Calculations on SrCa2Al2As4 (space group C2/m, monoclinic) with HSE06 (remark: doubtful) yield a hole mass (harmonic mean over directions) of 0.534 m_e.

With r²SCAN, we obtain for Sc4CoIn3 (space group P4/mmm, tetragonal) a unscreened plasma energy of free electrons of 3.76 eV, a least unscreened plasma energy over polarisations of 2.47 eV, a lowest plasmon of 13.06 eV, a sunlight absorbed by an opaque piece of 47 %, a daylight through a 10 nm film of 24 % and a width of hyperbolic range of 0.00 eV.